Formula & Space group & Functional & Result \\
\hline
RbKSe & F$\bar{4}$3m, No. 216 & PET-OMat-S (machine-learned potential) & volume of the conventional unit cell 503.0 Å³; number of atoms in the cell 12 \\
HgZnAs$_2$ & P4$_2$/m, No. 84 & r2SCAN meta-GGA & volume of the conventional unit cell 217.0 Å³; number of formula units Z 2; volume per atom 27.12 Å³ \\
Mg$_3$S$_2$Se & Cc, No. 9 & DFT-LDA & volume of the conventional unit cell (24 atoms) 566.2 Å³ \\
tetragonal SrTiO$_3$ & - & PBEsol+U & volume of the conventional unit cell 240.6 Å³; number of formula units Z 4; volume per atom 12.03 Å³ \\